{"compound": "Sr3Cu4Ag2", "space_group": "C2/m", "method": "DFT (r2SCAN)", "energy above the ground-state hull [meV/atom]": 58, "cohesion energy [eV/atom]": 3.07, "electronic DOS g(E_F) [per eV per atom]": 0.36, "unrenormalised electronic heat capacity coefficient [mJ/(mol K²)]": 7.56, "ρ [g cm⁻³]": 5.72}
{"compound": "Au8InGe2", "space_group": "C2/m", "method": "DFT (r2SCAN)", "energy above the ground-state hull [meV/atom]": 94, "cohesion energy [eV/atom]": 3.37, "electronic DOS g(E_F) [per eV per atom]": 0.28, "unrenormalised electronic heat capacity coefficient [mJ/(mol K²)]": 7.4, "ρ [g cm⁻³]": 15.12, "energy of formation including the spin-orbit interaction [eV/atom]": 0.044}